Simulation summary

triclinic Ni₅(SeO₃)₄Br₂ [P-1, #2] was studied in r²SCAN+DMFT at 600 K, paramagnetic, where its maximum root-mean-square z component of the instantaneous local moment in DMFT equals 1.92 μB, its largest dynamically screened local magnetic moment along a single axis in the paramagnetic phase (DMFT) equals 1.89 μB and its calculated energy gap of the paramagnetic state from dynamical mean-field theory equals 4.71 eV.

cubic LaCu₃Ni₄O₁₂ [Im-3, #204] was studied in r²SCAN+DMFT at 600 K, paramagnetic, where its maximum root-mean-square z component of the instantaneous local moment in DMFT equals 1.32 μB, its largest dynamically screened local magnetic moment along a single axis in the paramagnetic phase (DMFT) equals 0.49 μB and its DMFT spectral gap in the paramagnetic state equals 0.0 eV.

orthorhombic gadolinium nickelate [Pnma, #62] was studied in r²SCAN+DMFT at 600 K, paramagnetic, where its maximum root-mean-square z component of the instantaneous local moment in DMFT equals 1.36 μB, its largest dynamically screened local magnetic moment along a single axis in the paramagnetic phase (DMFT) equals 0.60 μB and its DMFT spectral gap in the paramagnetic state equals 0.0 eV.

monoclinic Bi₅V₂O₁₂ [C2, #5] was studied in PBEsol+DMFT at 600 K, paramagnetic, where its maximum root-mean-square z component of the instantaneous local moment in DMFT equals 1.64 μB, its largest dynamically screened local magnetic moment along a single axis in the paramagnetic phase (DMFT) equals 1.00 μB and its calculated energy gap of the paramagnetic state from dynamical mean-field theory equals 0.7 eV.